Simulation summary

PBEsol run on Nb2Pb in I4/mmm, tetragonal finished: unit-cell volume (6 atoms) = 116.2 Å³
LDA run on SbBN2 in P-6m2, hexagonal finished: unit-cell volume (4 atoms) = 47.34 Å³
r²SCAN run on wurtzite gallium arsenide in P6_3mc, hexagonal finished: unit-cell volume (4 atoms) = 91.03 Å³
PET-OMat-S (machine-learned potential) run on SrAgSF in P4/nmm, tetragonal finished: unit-cell volume = 154.5 Å³, number of formula units Z = 2